Simulation summary

ScPdAg (Cmcm) by optB88-vdW => average DOS within approximately ±0.4 eV of the Fermi level 0.496 states/eV per atom
La$_2$MgGaN (P4/mmm) by r2SCAN => product of resistivity and electron mean free path along the least favourable axis 46.2 ×10⁻¹⁶ Ω m²
(0001) YNiAl$_4$Ge$_2$ surface (R$\bar{3}$m), Al-terminated, with Ni beneath and, on the other side, Al-terminated, with Ge beneath by r2SCAN => surface energy averaged over both terminations 1.46 J/m², directionally averaged mean tensile surface stress f -0.2 N/m
Re$_2$GaC (R3m) by HSE06 => ΔH$_f$ 0.33 eV/atom
TlCuHfSe$_3$ (Cmcm), electrons by r2SCAN + spin-orbit coupling (remark: The undoped crystal's own electrons and holes change the coefficient by 10 μV/K or more up to 10¹⁸ per cm³ at 600 K and up to 10¹⁹ at 900 K, and the second set's often at heavier doping and lower temperature too. Those values hang on the gap, and on giving electrons and holes the same relaxation time. r2SCAN usually makes a gap too narrow. HSE06 gives these bands a gap of 1.19 eV) => Seebeck coefficient at 300 K and a carrier concentration of 1e+18 cm⁻³ -578 μV K⁻¹, Seebeck coefficient at 300 K and a carrier concentration of 1e+19 cm⁻³ -385 μV K⁻¹, Seebeck coefficient at 300 K and a carrier concentration of 1e+20 cm⁻³ -219 μV K⁻¹, Seebeck coefficient at 300 K and a carrier concentration of 1e+21 cm⁻³ -66 μV K⁻¹
dipotassium triselenide (Cmc2$_1$) by r2SCAN+rVV10 => rms displacement u$_{rms}$ of K along [100] at T = 298 K 0.164 angstrom, u$_{rms}$(K) along b at 298 K 0.146 angstrom, square root of the c-axis mean-square displacement (MSD) of K at 298 K 0.157 angstrom, rms displacement u$_{rms}$ of Se along [100] at T = 298 K 0.130 angstrom, u$_{rms}$(Se) along b at 298 K 0.145 angstrom, square root of the c-axis mean-square displacement (MSD) of Se at 298 K 0.144 angstrom
LaTiIr2Ga (I-4m2) by MS-PBEl => average DOS within approximately ±0.2 eV of the Fermi level 0.779 states/eV per atom
Li$_2$Ti$_3$O$_6$ (I4$_1$/amd) by r2SCAN => magnetic moment 0.00 Bohr magnetons per atom
AlTa$_3$S$_6$ (P6$_3$/mcm) by r2SCAN => Pugh's ductility index (B/G) 1.48, longitudinal wave speed c$_L$ 5.31 km/s, shear wave velocity 3.17 km/s, average sound velocity 3.51 km/s, Debye characteristic temperature 403 K, minimum lattice contribution to the thermal conductivity 0.97 W/(m·K)
BaIrNiCu (R3m), +1.6% biaxial strain parallel to (0001), zero out-of-plane strain by HSE06 => average DOS within approximately ±0.2 eV of the Fermi level 0.282 states/eV per atom, avg. Fermi velocity v$_F$ 5.282 10⁵ m/s, energy relative to the unstrained structure 9.506 meV/atom, mean in-plane normal stress in the tension-positive convention 4.402 GPa
vacancy-ordered double perovskite cesium hexaiodoplatinate(IV), light: sun, lifetime: 1, gap: HSE06, bands: semilocal by a photovoltaic cell's simulation (drift-diffusion, with HSE06's gap and AMSET on r2SCAN's bands) => η$_{cell}$ under solar irradiation 4.1 %, open-circuit voltage under solar illumination 0.40 V, short-circuit current density J$_{sc}$ normalized to solar irradiance 155 mA/W, fill factor (FF) under sunlight 67 %
Mg3ZrIr4 (Im-3m) by MS-PBEl (remark: doubtful: it includes the strain energy of another functional's geometry) => ΔH$_f$ -0.47 eV/atom
(001) SrNiRuO$_6$ surface (C2), terminated by half a plane of Sr, with 3 O beneath, from the bulk band edges by r2SCAN+U => valence band maximum below the vacuum level 3.41 eV
SrSbAs (Pm) by r2SCAN+rVV10 => shortest Sb–As bond length 2.70 angstrom, shortest Sr–As bond length 3.26 angstrom, shortest Sr–Sb bond length 3.28 angstrom
SrCaAgGa (Amm2) by r2SCAN => unscreened Drude ħω_p 3.95 eV, minimum unscreened plasma energy over polarizations 2.78 eV, lowest plasmon frequency 9.98 eV, negative of the ratio of the real to the imaginary part of the permittivity at 633 nm 0.99, solar-weighted absorptance of an optically thick sample 37 %, VLT (10 nm film) 44 %
Ag8Pb (I4/mmm) by PET-MAD-S 1.6 (machine-learned potential) => lowest optical-branch frequency at the BZ center (negative for an imaginary mode) 64.84 cm^-1
arsenic monofluoride (P2$_1$) by r2SCAN+rVV10 => volume per atom 20.1 A^3/atom
FeSbS (P21/c) by r2SCAN + spin-orbit coupling => spin splitting of the valence band 0.00 meV, valence-band linear Rashba/Dresselhaus spin-splitting coefficient 0.00 eV Å, energy separation of the spin-split conduction bands 0.00 meV, spin-splitting strength α in the conduction band 0.00 eV Å
MgScPt (P31m), In substituting for Mg, 1 in 9 by r2SCAN+SOC (remark: doubtful: it includes the strain energy of another functional's geometry) => substitution energy -0.20 eV
BaSrRu2O8 (R-3) by HSE06 => high-frequency relative permittivity 3.44, optical refractive index 1.86, birefringence δ 0.081, sub-gap reflectivity R 0.090, electronic polarizability 20.9 Å³ per formula unit
CaZnGeO$_4$ (Cmcm), T = 600 K by r2SCAN => cubic anharmonicity of the forces at classical thermal amplitudes as a percentage of the harmonic term 24, percent 4-phonon contribution to τ⁻¹ of heat-carrying phonons 11, percent of lattice heat conduction due to interband phonon tunneling 11
La$_{10}$In$_3$Sn$_3$ (P$\bar{6}$2m) by r2SCAN => C11 85.5 GPa, C12 39.0 GPa, C13 26.8 GPa, C33 52.2 GPa, C44 22.1 GPa
MgGa (Pmma) by r2SCAN => average QTAIM charge of Mg 1.52 e, average QTAIM charge of Ga -1.52 e
SbS$_2$ (C2/m), V$_{\mathrm{S}}$, Wyck. 4i, x/a = 0.49, y/b = 0, z/c = 0.68 by r2SCAN+rVV10 with HSE06 band edges (remark: further charges may be stable) => zero-phonon line for electron capture in charge state +1 1.14 eV, reorganisation energy λ for electron capture by a centre of charge +1 0.16 eV, average phonon energy for electron capture in charge state +1 26 meV, lower bound on the Huang–Rhys factor S for electron capture in charge state +1 6.1, classical CC-diagram barrier to nonradiative electron trapping by a defect of charge +1 1.48 eV, emission peak energy for radiative electron capture in charge state +1 0.98 eV
V$_4$C$_2$AsS (P$\bar{6}$m2) by r2SCAN => interband contribution to ε$_2$ at 0.5 eV 104, interband contribution to ε$_2$ at 0.75 eV 73, interband contribution to ε$_2$ at 1 eV 45, interband contribution to ε$_2$ at 1.25 eV 33, interband contribution to ε$_2$ at 1.5 eV 25, interband contribution to ε$_2$ at 2 eV 16
stannite-type Cu$_2$CdSnTe$_4$ by SOGGA => volume per atom 29.1 A^3/atom
Sc$_2$In$_2$S (R$\bar{3}$m) by r2SCAN => volume-normalised absorption cross-section of a small spherical particle in water over 400–700 nm 20 μm²/μm³, volume-normalised absorption cross-section of a small spherical particle in water over 700–1350 nm 6.0 μm²/μm³
AsPS$_3$ (Ima2) by r2SCAN and r2SCAN+rVV10 (remark: signs depend on the cell's orientation) => lattice contribution to the linear electro-optic coefficient r$_{33}$ 0.81 pm/V, lattice contribution to the linear electro-optic coefficient r$_{42}$ -2.12 pm/V, lattice contribution to the linear electro-optic coefficient r$_{51}$ -0.46 pm/V, lattice contribution to the linear electro-optic coefficient r$_{23}$ 0.36 pm/V, lattice contribution to the linear electro-optic coefficient r$_{13}$ 0.19 pm/V
orthorhombic P$_2$O$_5$(100) grown on tetragonal Cu$_2$CdSiTe$_4$(110) by r2SCAN+rVV10 => ideal work of separation (W$_{sep}$) 0.23 J/m², shortest interfacial contact distance 2.13 angstrom, potential step due to the interface dipole -0.45 eV
Rh$_6$CuZn$_5$ (Immm) by r2SCAN => interband contribution to ε$_2$ at 3 eV 12, interband contribution to ε$_2$ at 5 eV 5.0
Ba$_2$SrCa$_3$Te$_6$ (C2/m) by r2SCAN + spin-orbit coupling => electrical conductivity per relaxation time σ/τ of the undoped material at 900 K 0.00034 ×10¹⁸ per Ω m s
YbIr (Pm-3m) by r2SCAN => shear modulus of elasticity 47.2 GPa, elastic modulus 127 GPa, Poisson's ratio 0.34, density 16 g/cm^3, bulk modulus (K) 135 GPa, universal anisotropy 0.87